Calculated properties

| compound | space group | method | electron occupation of the 6p subshell per bismuth atom | occupied Bi 6p band centre relative to E_F [eV] |
|---|---|---|---|---|
| BiPdRh | P4/nmm | DFT-r2SCAN | 3.1 | -3.80 |